We ran r2SCAN+rVV10 on B₂Na₂Se₇ (C2/c) and found that its unit cell volume (44 atoms) is 1022 Å³.
We ran r2SCAN meta-GGA on Al₂CdZr (P4/mmm) and found that its conventional cell volume is 73.38 Å³ and its number of atoms in the cell is 4.
When BaF₆Si (R-3m) is calculated with vdW-DF2, the volume of the unit cell (hexagonal axes) is 331.2 Å³ and the number of atoms in the cell is 24.
We ran r2SCAN+rVV10 on TiV2O4 (Fd-3m) and found that its unit cell volume is 602.6 Å³ and its number of atoms in the cell is 56.